Computed values

1. rubidium chromium fluoride (Rb3CrF7) (P4/mbm, tetragonal), (1 0 0) surface, Rb-terminated, with F beneath: r²SCAN+U sphere-integrated magnetic moment of the topmost chromium atoms 1.61 μB
2. cadmium tin mercury telluride (Cd2SnHg3Te6) (Cm, monoclinic), at 4 GPa: GGA-PBEsol volume 26.0 Å^3/atom
3. zirconium tantalum boride (ZrTaB4) (P6/mmm, hexagonal): r²SCAN interband imaginary permittivity ε″ at 0.5 eV 28, interband imaginary permittivity ε″ at 0.75 eV 35, interband imaginary permittivity ε″ at 1 eV 27, interband imaginary permittivity ε″ at 1.25 eV 20, interband imaginary permittivity ε″ at 1.5 eV 18, interband imaginary permittivity ε″ at 2 eV 15
4. tetragonal TlInSe2(100)/tetragonal Ba2ZnN2(110) interface: r²SCAN+rVV10 separation work 0.520 J/m2, smallest cross-interface atomic separation 2.46 Å, interfacial dipole energy 1.61 eV
5. wurtzite MgSe (P63mc): r²SCAN and r²SCAN+rVV10 (remark: signs depend on the cell's orientation) r33 1.02 pm/V, r13 -0.14 pm/V, r51 -0.07 pm/V
6. ScZrAu2Zn2 (P-3m1): r²SCAN theoretical E_gap with SO coupling 0.00 eV
7. MoRhPt2 (I-4m2): r²SCAN (remark: metallic, and in good metals electrons carry most of the heat) Pugh's ratio B/G 2.28, longitudinal sound velocity 5.29 km/s, transverse acoustic velocity 2.78 km/s, Debye sound velocity v_D 3.11 km/s, T_D 378 K, κ_min 1.0 W m⁻¹ K⁻¹
8. C (Fd-3m), As on C's site next to Si on C's site: r²SCAN (+/-) thermodynamic transition level above the valence band edge 3.95 eV
9. manganese rhodium silicide (Mn5Rh6Si) (Immm, orthorhombic): r²SCAN N(E_F) 0.45 per eV per atom
10. rubidium plutonium bromide (Rb3PuBr6) (P21/c, monoclinic): r²SCAN+U Pu–Br nearest-neighbor distance 2.88 Å, Rb–Br nearest-neighbor distance 3.35 Å
11. ZrSiSb2 (Pm, monoclinic): r²SCAN interband imaginary permittivity ε″ at 0.5 eV 38, interband imaginary permittivity ε″ at 0.75 eV 36, interband imaginary permittivity ε″ at 1 eV 22, interband imaginary permittivity ε″ at 1.25 eV 22, interband imaginary permittivity ε″ at 1.5 eV 27, interband imaginary permittivity ε″ at 2 eV 29
12. URuS3 (Pnma): r²SCAN elastic stiffness constant C44 29.5 GPa, elastic stiffness constant C55 87.9 GPa, elastic stiffness constant C66 67.8 GPa